With r2SCAN+rVV10, we obtain for monoclinic HfTeSe in C2/m a volume of the conventional unit cell (Z = 4) of 339.5 Å³ and a volume per atom of 28.29 Å³.
Calculations on cubic antiperovskite Ca₃NBi with PBE+D3 yield a unit cell volume (Z = 1) of 114.6 Å³ and a volume per atom of 22.93 Å³.
Calculations on hexagonal Ca₂InCuP₂ in P-6m2 with LDA yield a volume of the unit cell (6 atoms) of 120.8 Å³ and a volume per atom of 20.12 Å³.
Calculations on KMg4SbBi2 in P4/mmm with LAK yield a unit cell volume (8 atoms) of 258.7 Å³.
Calculations on IrAlCu2 in P4mm with revTPSS yield a conventional cell volume of 49.99 Å³, a number of atoms in the cell of 4 and a volume per atom of 12.50 Å³.
With PBEsol, we obtain for cubic Laves phase CaNi₂ a volume of the conventional unit cell of 352.9 Å³ and a number of formula units Z of 8.
With PBEsol, we obtain for tetragonal Co₄AgZn₅ in P4/mmm a volume of the conventional unit cell (10 atoms) of 120.9 Å³ and a volume per atom of 12.09 Å³.
Calculations on tetragonal TiTaV₂O₉I in P4/n with r2SCAN+rVV10 yield a volume of the conventional unit cell (Z = 2) of 436.0 Å³.
Calculations on tetragonal Li₃CuO₃ in P4₂/mnm with SevenNet-0 (machine-learned potential) yield a conventional cell volume of 279.7 Å³ and a number of atoms in the cell of 28.
Calculations on AlGa5N6 in P31m with MACE-MPA-0 (machine-learned potential) yield a cell volume V of 138.2 Å³ and a number of formula units Z of 1.
Calculations on tetragonal LaIr₂SnSb in P4/nmm with r2SCAN yield a unit cell volume of 219.9 Å³ and a number of formula units Z of 2.
With r2SCAN, we obtain for zinc-blende CdS a cell volume (8 atoms) of 203.1 Å³.
With r2SCAN+rVV10, we obtain for rhombohedral GdHBrF in R-3m a unit-cell volume (hexagonal axes, Z = 6) of 405.1 Å³ and a volume per atom of 16.88 Å³.
With PBE, we obtain for tetragonal Ca₂ScNbO₆ in P4/mmm a conventional cell volume (Z = 1) of 131.6 Å³.
Calculations on cubic PbSe in F-43m with PBEsol yield a unit cell volume of 312.5 Å³ and a number of atoms in the cell of 8.
With r2SCAN, we obtain for V6MoMn5 in Immm a unit cell volume (24 atoms) of 320.9 Å³.
With r2SCAN+rVV10, we obtain for monoclinic K₂Sm₂NpSe₆ in C2/m a volume of the conventional unit cell (Z = 2) of 700.9 Å³.
Calculations on rhombohedral RhCo in R-3m with PBEsol yield a unit-cell volume (hexagonal axes, Z = 3) of 73.31 Å³ and a volume per atom of 12.22 Å³.
With r2SCAN+D3(BJ)-ATM, we obtain for rhombohedral Au₃TaSSe₃ in R3m a unit cell volume (hexagonal axes) of 646.4 Å³, a number of formula units Z of 3 and a volume per atom of 26.93 Å³.
With PET-MAD-S 1.6 (machine-learned potential), we obtain for AlNb3 in Fm-3m a conventional cell volume (Z = 4) of 279.4 Å³ and a volume per atom of 17.47 Å³.
Calculations on tetragonal Sr₂TiPbO₆ in P4/mmm with PBE yield a cell volume V (10 atoms) of 139.9 Å³.
With r2SCAN, we obtain for tetragonal Ir₅In₂Sn₅ in I4mm a unit cell volume of 477.8 Å³ and a number of atoms in the cell of 24.
With r2SCAN, we obtain for monoclinic MgGeIn₂Ga₂O₈ in Cm a conventional cell volume (28 atoms) of 332.2 Å³ and a volume per atom of 11.86 Å³.
Calculations on rock-salt LaS in Fm-3m with SevenNet-l3i5 (machine-learned potential) yield a unit cell volume (Z = 4) of 203.2 Å³.